| Crystal | Symmetry | Functional | Incompressibility [GPa] |
|---|---|---|---|
| tetragonal Ca1 Pt2 Zr2 | I4/mmm, #139 | r²SCAN | 114 |